DFT results

crystal & space group & case & method & remark & result \\
\hline
BaH4O3 & Pmc21 & neutral V_O (4-fold site), 32-atom cell & TASK & - & calculated max. energy gap near EF 7.102 eV; calculated energy separation between the highest filled and lowest empty states 7.102 eV \\
Mg6Sn2Si & Immm & - & r2SCAN meta-GGA & - & electric field gradient Vzz at Sn -1.91 ×10²¹ V/m²; EFG asymmetry parameter η at the Sn site 0.12; electric field gradient Vzz at Si 0.91 ×10²¹ V/m²; EFG asymmetry parameter η at the Si site 0.14 \\
BiSb3Te3S3 & Cm & - & r2SCAN with spin–orbit coupling & The undoped crystal's own electrons and holes change the coefficient by 10 μV/K or more up to 10¹⁸ per cm³ at 300 K, up to 10¹⁹ at 600 K and up to 10¹⁹ at 900 K, and the second set's often at heavier doping and lower temperature too. Those values, of which some even have their sign reversed, hang on the gap, and on giving electrons and holes the same relaxation time. r2SCAN usually makes a gap too narrow. HSE06 gives these bands a gap of 0.27 eV & largest principal value of the undoped σ/τ tensor at 300 K 0.067 ×10¹⁸ per Ω m s; largest principal value of the undoped σ/τ tensor at 600 K 0.62 ×10¹⁸ per Ω m s; largest principal value of the undoped σ/τ tensor at 900 K 1.9 ×10¹⁸ per Ω m s; second-highest principal conductivity over scattering time at 300 K without doping 0.045 ×10¹⁸ per Ω m s; second-highest principal conductivity over scattering time at 600 K without doping 0.42 ×10¹⁸ per Ω m s; second-highest principal conductivity over scattering time at 900 K without doping 1.3 ×10¹⁸ per Ω m s \\
LiHf3Si3 & C2/m & (20-1) surface & r2SCAN meta-GGA & - & workfunction 3.72 eV \\
KHoS2 & R-3m & - & r2SCAN+rVV10 & - & electric field gradient Vzz at K -1.95 ×10²¹ V/m²; EFG asymmetry parameter η at the K site 0.00; absolute value of the nuclear quadrupole coupling constant of potassium 2.85 MHz; highest zero-field quadrupole resonance frequency of the K nuclei 1.42 MHz \\
BaPt2ZnAl & I-4m2 & - & r2SCAN meta-GGA & - & ħω_p (intraband, unscreened) 5.09 eV; minimum principal-axis bare plasma energy ħω_p,min 4.63 eV; lowest plasmon energy 12.05 eV; LSPR quality factor −ε′/ε″ (λ = 633 nm) 0.69; opaque-surface solar absorptance α_sol 37 %; visible transmittance T_vis at a film thickness of 10 nm 36 % \\
rock-salt calcium selenide & - & - & r2SCAN+rVV10 & - & electron effective mass mn* (density of states) 1.0 mₑ; effective conduction band density of states (300 K) 2.6e+19 cm⁻³; energy distance from the lowest conduction band to the next 3.02 eV; hole effective mass mp* 0.75 mₑ; effective hole mass for density of states calculations 1.4 mₑ; effective valence band density of states (300 K) 4.4e+19 cm⁻³ \\
MgTiPtCu & F-43m & on the lattice of MgTiPtPd & r2SCAN meta-GGA & - & electron-phonon coupling parameter 0.580; electron mean free path at 300 K 2.614 nm \\
IrS4 & P21/c & at 600 K & r2SCAN+rVV10 & - & median mean free path (MFP) of heat-conducting phonons 51 nm; median heat-carrier speed 2.9 km s⁻¹; median lifetime of heat-carrying phonons 17 ps \\
CdNiPuO6 & C2/c & - & r2SCAN+U & - & absolute local spin moment on Ni including SOC 0.99 Bohr magnetons; absolute local spin moment on Pu including SOC 1.13 Bohr magnetons; absolute local spin moment on O including SOC 0.10 Bohr magnetons \\
ordered Sc0.5Ga0.5N & R-3m & - & DFT (PBEsol) & - & lowest ω_opt(Γ) (< 0 if imaginary) 134.7 cm-1; mean phonon thermal conductivity κph at a temperature of 300 K 10.93 W/(m K); κ_lat ⊥ c at 300 K 11.74 W/(m K); c-axis lattice thermal conductivity at 300 K 9.308 W/(m K); lattice thermal conductivity (κxx + κyy + κzz)/3 at 300 K with one isotope per element 10.99 W/(m K) \\
MgCr2F12 & P-1 & - & r2SCAN with spin–orbit coupling & - & orbital magnetic moment of chromium with spins along [1 −0.18 −0.15] -0.008 Bohr magnetons; orbital magnetic moment of chromium with spins along [0.80 −1 1] -0.033 Bohr magnetons \\